DFT results

## CoMnSi [Pnma]
DFT-PBEsol results
conventional cell volume: 136.9 Å³
number of atoms in the cell: 12

## SnBa2O2S2 [I4/mmm]
r2SCAN+rVV10 results
conventional cell volume: 290.1 Å³
number of formula units Z: 2
volume per atom: 20.72 Å³

## Ni3Ca2O5 [Immm]
DFT-PBE results
conventional cell volume (20 atoms): 225.8 Å³
volume per atom: 11.29 Å³

## RuNiUSi2 [P4/nmm]
DFT-r2SCAN results
conventional cell volume (10 atoms): 158.0 Å³

## AlGeTe3 [R-3]
r2SCAN+rVV10 results
conventional cell volume (hexagonal axes, 30 atoms): 885.0 Å³

## C7H16N2O4 [P21]
r2SCAN+rVV10 results
conventional cell volume (Z = 2): 449.5 Å³

## Cu4YMg3 [P4/mmm]
DFT-r2SCAN results
conventional cell volume (8 atoms): 135.0 Å³

## Hf2TiB6 [P6/mmm]
PET-OMat-S (machine-learned potential) results
conventional cell volume (9 atoms): 85.85 Å³

## CuYTe2 [P2/m]
HSE06+D3 results
conventional cell volume (8 atoms): 210.6 Å³

## Co2CuPtRu2Si6 [Pm]
DFT-PBEsol results
conventional cell volume: 165.6 Å³
number of atoms in the cell: 12

## MoTiS2Te2 [P-6m2]
DFT (LDA) results
conventional cell volume (6 atoms): 124.1 Å³

## ordered CaBr0.5Cl1.5 [C2]
r2SCAN+rVV10 results
conventional cell volume: 653.3 Å³
number of atoms in the cell: 24

## corundum-type In2O3 [R-3c]
PET-OMat-S (machine-learned potential) results
conventional cell volume (hexagonal axes, 30 atoms): 398.5 Å³
volume per atom: 13.28 Å³

## TaTe3 [Cmcm]
r2SCAN+rVV10 results
conventional cell volume (Z = 4): 429.9 Å³

## Zn3HgCdTe5 [Cm]
PBE+D4 results
conventional cell volume: 620.1 Å³
number of formula units Z: 2

## TiAl3-type InPd3 [I4/mmm]
PET-OMAD-S (machine-learned potential) results
conventional cell volume: 125.2 Å³
number of formula units Z: 2
volume per atom: 15.65 Å³

## ZrSi2CGe2 [P3m1]
DFT-PBEsol results
conventional cell volume: 97.89 Å³
number of formula units Z: 1

## Mo2NiP [C2/m]
DFT-r2SCAN results
conventional cell volume: 417.0 Å³
number of formula units Z: 8

## C7H8O3 [P-1]
r2SCAN+rVV10 results
conventional cell volume (Z = 2): 310.0 Å³
volume per atom: 8.610 Å³

## cubic cesium silver antimony bromide
PET-MAD-S 1.6+D3(BJ) (machine-learned potential) results
conventional cell volume: 1382 Å³
number of atoms in the cell: 40
volume per atom: 34.55 Å³

## Zn6BeTe7 [R3]
PET-OMAD-S (machine-learned potential) results
conventional cell volume (hexagonal axes, 42 atoms): 1137 Å³

## Rb3TaO8 [I-42m]
DFT (LDA) results
conventional cell volume: 367.5 Å³
number of formula units Z: 2
volume per atom: 15.31 Å³

## olivine cobalt orthosilicate
r2SCAN0 results
conventional cell volume (Z = 4): 291.2 Å³

## Sn3Ir2RhTh3 [P-6m2]
DFT-r2SCAN results
conventional cell volume (9 atoms): 210.8 Å³

## CuRh2NbTi [Ama2]
DFT-HSE06 results
conventional cell volume: 620.5 Å³
number of atoms in the cell: 40

## zirconium ditelluride [Fd-3m]
mBEEF results
conventional cell volume (Z = 16): 1587 Å³
volume per atom: 33.07 Å³

## Cu2Au3Pd2Si3 [P2/m]
DFT-PBEsol results
conventional cell volume: 151.7 Å³
number of formula units Z: 1
volume per atom: 15.17 Å³

## ScInPbCl6 [P312]
DFT-r2SCAN results
conventional cell volume: 285.8 Å³
number of atoms in the cell: 9

## ordered In0.5Ga0.5N [I-42d]
DFT-r2SCAN results
conventional cell volume: 213.1 Å³
number of atoms in the cell: 16

## CdCN2 [R-3m]
DFT (LDA) results
conventional cell volume (hexagonal axes): 103.3 Å³
number of atoms in the cell: 12
volume per atom: 8.605 Å³

## hexagonal diamond silicon
DFT-PBEsol results
conventional cell volume (4 atoms): 80.22 Å³
volume per atom: 20.05 Å³

## Ti5Si [R32]
HISS results
conventional cell volume (hexagonal axes): 286.7 Å³
number of atoms in the cell: 18
volume per atom: 15.93 Å³